First-principles data

| Compound | System | Method | Electron-phonon resistivity at 300 K [μΩ-cm] | lab value |
|---|---|---|---|---|
| rock-salt hafnium(IV) carbide | pressure: 8 GPa | GGA-PBEsol | 12 | HfC (Fm-3m) at ambient pressure: resistivity = 37 μΩ cm (298 K) |